Computed values

Calculations on HfTi4VN6 [P4/mmm, No. 123] with DFT-PBEsol yield a calculated band gap of 0.00 eV.

Calculations on SbNS2F6 [C2/m, No. 12] (P = 2 GPa) with optB88-vdW yield a calculated band gap of 2.38 eV.

With hybrid DFT (HSE06), we obtain for Mn2Am2O7 [Fd-3m] a calculated band gap of 0.00 eV.

With DFT (LDA), we obtain for Zn2Al3 [R-3m, No. 166] a calculated band gap of 0.00 eV.

Calculations on AcF2I [P-3m1, No. 164] (ε_[1-100] = -1.6%, uniaxial) with rVV10 yield a calculated band gap of 4.08 eV.

Calculations on MgCd2Cl6 [C2/m, No. 12] (with the lattice vectors of MgZn2Cl6) with vdW-DF-cx yield a calculated band gap of 3.87 eV.

Calculations on CaYAl2Ta4O12 [Pmmm, No. 47] with r²SCANh yield a calculated band gap of 0.00 eV.

Calculations on RbKIn2I4 [P2/m, No. 10] with r²SCAN+rVV10 yield a calculated band gap of 2.70 eV.

Calculations on Sr3Fe2IrO9 [P-3m1] with hybrid DFT (HSE06) yield a calculated band gap of 1.64 eV.

Calculations on Ba2ZnSn [Fm-3m, No. 225] with DFT (r2SCAN) yield a calculated band gap of 0.00 eV.

With DFT (r2SCAN), we obtain for LaPd4In2Sn [R-3m, No. 166] a calculated band gap of 0.00 eV.

Calculations on rhombohedral KNbO3 [R3m, No. 160] with hybrid DFT (HSE06) yield a calculated band gap of 3.53 eV.